Simulation summary

crystal  symmetry  functional  result
Sc3 Se2 Sn1  Immm, #71  r2SCAN  plasma energy 3.61 eV; rms Fermi velocity ⟨v_F²⟩^(1/2) 5.48 ×10⁵ m/s; figure of merit ρ_0λ 21.2 ×10⁻¹⁶ Ω m²; min. plasma freq. 3.39 eV; maximum plasma energy ħω_p 3.90 eV; ρλ product along the best axis 19.7 ×10⁻¹⁶ Ω m²
Hf5Pd9P7  Amm2  r2SCAN  plasma energy 1.46 eV; rms Fermi velocity ⟨v_F²⟩^(1/2) 2.22 ×10⁵ m/s; figure of merit ρ_0λ 57.2 ×10⁻¹⁶ Ω m²; min. plasma freq. 0.96 eV; maximum plasma energy ħω_p 1.67 eV; ρλ product along the best axis 45.0 ×10⁻¹⁶ Ω m²
Al1 La2 Mg3  R-3m, #166  r2SCAN  plasma energy 3.77 eV; rms Fermi velocity ⟨v_F²⟩^(1/2) 4.71 ×10⁵ m/s; figure of merit ρ_0λ 17.5 ×10⁻¹⁶ Ω m²; min. plasma freq. 3.29 eV; maximum plasma energy ħω_p 4.59 eV; ρλ product along the best axis 12.4 ×10⁻¹⁶ Ω m²
As1 Ba1 Bi1  C2/m, #12  r²SCAN+rVV10  plasma energy 1.63 eV; rms Fermi velocity ⟨v_F²⟩^(1/2) 4.14 ×10⁵ m/s; figure of merit ρ_0λ 78.8 ×10⁻¹⁶ Ω m²; min. plasma freq. 1.31 eV; maximum plasma energy ħω_p 2.05 eV; ρλ product along the best axis 52.4 ×10⁻¹⁶ Ω m²
La2 Pt1 Te1  R-3m, #166  r²SCAN+rVV10  plasma energy 2.37 eV; rms Fermi velocity ⟨v_F²⟩^(1/2) 4.05 ×10⁵ m/s; figure of merit ρ_0λ 37.5 ×10⁻¹⁶ Ω m²; min. plasma freq. 1.67 eV; maximum plasma energy ħω_p 2.65 eV; ρλ product along the best axis 30.8 ×10⁻¹⁶ Ω m²
Ca3 Ga1 In3  C2/m, #12  r2SCAN  plasma energy 3.15 eV; rms Fermi velocity ⟨v_F²⟩^(1/2) 4.94 ×10⁵ m/s; figure of merit ρ_0λ 27.3 ×10⁻¹⁶ Ω m²; min. plasma freq. 1.66 eV; maximum plasma energy ħω_p 4.77 eV; ρλ product along the best axis 12.9 ×10⁻¹⁶ Ω m²
Ba8Rh3Pt  R-3m  r²SCAN+rVV10  plasma energy 2.86 eV; rms Fermi velocity ⟨v_F²⟩^(1/2) 4.38 ×10⁵ m/s; figure of merit ρ_0λ 27.6 ×10⁻¹⁶ Ω m²; min. plasma freq. 2.69 eV; maximum plasma energy ħω_p 3.18 eV; ρλ product along the best axis 22.3 ×10⁻¹⁶ Ω m²
Pd4 Ru1 Y5  P4/mmm, #123  r2SCAN  plasma energy 4.96 eV; rms Fermi velocity ⟨v_F²⟩^(1/2) 6.52 ×10⁵ m/s; figure of merit ρ_0λ 13.9 ×10⁻¹⁶ Ω m²; min. plasma freq. 4.95 eV; maximum plasma energy ħω_p 4.97 eV; ρλ product along the best axis 13.5 ×10⁻¹⁶ Ω m²
As3 Cr3 Rb2  Amm2, #38  r2SCAN  plasma energy 1.40 eV; rms Fermi velocity ⟨v_F²⟩^(1/2) 3.02 ×10⁵ m/s; figure of merit ρ_0λ 79.4 ×10⁻¹⁶ Ω m²; min. plasma freq. 0.20 eV; maximum plasma energy ħω_p 2.28 eV; ρλ product along the best axis 32.8 ×10⁻¹⁶ Ω m²
Sc3HfZn8  P3m1  r2SCAN  plasma energy 3.11 eV; rms Fermi velocity ⟨v_F²⟩^(1/2) 3.19 ×10⁵ m/s; figure of merit ρ_0λ 18.0 ×10⁻¹⁶ Ω m²; min. plasma freq. 2.89 eV; maximum plasma energy ħω_p 3.21 eV; ρλ product along the best axis 17.7 ×10⁻¹⁶ Ω m²
Sr2PdSi3  Fmmm  r2SCAN  plasma energy 2.99 eV; rms Fermi velocity ⟨v_F²⟩^(1/2) 4.69 ×10⁵ m/s; figure of merit ρ_0λ 27.6 ×10⁻¹⁶ Ω m²; min. plasma freq. 1.70 eV; maximum plasma energy ħω_p 3.61 eV; ρλ product along the best axis 19.9 ×10⁻¹⁶ Ω m²
Al1 La2 Zn1  Pmm2, #25  r2SCAN  plasma energy 2.71 eV; rms Fermi velocity ⟨v_F²⟩^(1/2) 3.05 ×10⁵ m/s; figure of merit ρ_0λ 22.4 ×10⁻¹⁶ Ω m²; min. plasma freq. 2.07 eV; maximum plasma energy ħω_p 3.56 eV; ρλ product along the best axis 14.6 ×10⁻¹⁶ Ω m²
YRhGa3  Pm-3m  r2SCAN  plasma energy 3.24 eV; rms Fermi velocity ⟨v_F²⟩^(1/2) 4.00 ×10⁵ m/s; figure of merit ρ_0λ 21.0 ×10⁻¹⁶ Ω m²
As1 Ir1 Zr1  Imm2, #44  r2SCAN  plasma energy 3.56 eV; rms Fermi velocity ⟨v_F²⟩^(1/2) 5.09 ×10⁵ m/s; figure of merit ρ_0λ 20.6 ×10⁻¹⁶ Ω m²; min. plasma freq. 3.30 eV; maximum plasma energy ħω_p 3.72 eV; ρλ product along the best axis 18.6 ×10⁻¹⁶ Ω m²
Ir1 Rh2 V3  Ima2, #46  r2SCAN  plasma energy 2.85 eV; rms Fermi velocity ⟨v_F²⟩^(1/2) 2.96 ×10⁵ m/s; figure of merit ρ_0λ 19.8 ×10⁻¹⁶ Ω m²; min. plasma freq. 2.31 eV; maximum plasma energy ħω_p 3.57 eV; ρλ product along the best axis 12.5 ×10⁻¹⁶ Ω m²
C1 S2 Sc6  P21/c, #14  r2SCAN  plasma energy 1.75 eV; rms Fermi velocity ⟨v_F²⟩^(1/2) 1.68 ×10⁵ m/s; figure of merit ρ_0λ 29.1 ×10⁻¹⁶ Ω m²; min. plasma freq. 1.44 eV; maximum plasma energy ħω_p 1.92 eV; ρλ product along the best axis 24.8 ×10⁻¹⁶ Ω m²